We ran r²SCAN+rVV10 on InS (C2/m) and found that its elastic modulus c46 is -4.7 GPa.
We ran r²SCAN on Fe13Ga3 (Amm2) and found that its elastic modulus c44 is 125 GPa, its elastic modulus c55 is 25.5 GPa and its elastic modulus c66 is 108 GPa.
We ran r²SCAN on ordered Mg0.5Zn0.5S (P-4m2) and found that its elastic modulus c11 is 114 GPa, its elastic modulus c12 is 32.8 GPa, its elastic modulus c13 is 57.7 GPa, its elastic modulus c33 is 91.7 GPa, its elastic modulus c44 is 36.3 GPa and its elastic modulus c66 is 14.7 GPa.
We ran r²SCAN on Ca3Pd4Sn2 (C2/m) and found that its elastic modulus c46 is 7.7 GPa.
When BaPb2O2Te (P21/m) is calculated with r²SCAN+rVV10, the elastic modulus c46 is -1.1 GPa.
When ScV4Si3 (Amm2) is calculated with r²SCAN, the elastic modulus c11 is 309 GPa, the elastic modulus c12 is 25.9 GPa, the elastic modulus c13 is 28.5 GPa, the elastic modulus c22 is 311 GPa, the elastic modulus c23 is 81.2 GPa and the elastic modulus c33 is 314 GPa.
We ran r²SCAN on LaYRhPt (Amm2) and found that its elastic modulus c11 is 119 GPa, its elastic modulus c12 is 88.9 GPa, its elastic modulus c13 is 95.1 GPa, its elastic modulus c22 is 115 GPa, its elastic modulus c23 is 60.5 GPa and its elastic modulus c33 is 145 GPa.
We ran r²SCAN on TlCuPSe3 (P21/c) and found that its elastic modulus c46 is -5.2 GPa.
We ran r²SCAN+rVV10 on Tl3YBi2S6 (C2/m) and found that its elastic modulus c44 is 30.5 GPa, its elastic modulus c55 is 30.5 GPa, its elastic modulus c66 is 31.7 GPa, its elastic modulus c15 is -14.8 GPa, its elastic modulus c25 is 14.8 GPa and its elastic modulus c35 is -0.1 GPa.
When RbCd4As3 (R-3m) is calculated with r²SCAN+rVV10, the elastic modulus c11 is 84.4 GPa, the elastic modulus c12 is 35.7 GPa, the elastic modulus c13 is 21.7 GPa, the elastic modulus c33 is 57.9 GPa, the elastic modulus c44 is 19.3 GPa and the elastic modulus c14 is 4.6 GPa.
We ran r²SCAN+rVV10 on C18H12AuS12 (P-1) and found that its elastic modulus c11 is 32.9 GPa, its elastic modulus c12 is 4.5 GPa, its elastic modulus c13 is 11.2 GPa, its elastic modulus c22 is 29.6 GPa, its elastic modulus c23 is 14.1 GPa and its elastic modulus c33 is 82.0 GPa.
We ran r²SCAN on Y2ScGa2 (P4/mbm) and found that its elastic modulus c11 is 131 GPa, its elastic modulus c12 is 34.3 GPa, its elastic modulus c13 is 52.1 GPa, its elastic modulus c33 is 108 GPa, its elastic modulus c44 is 65.3 GPa and its elastic modulus c66 is 64.8 GPa.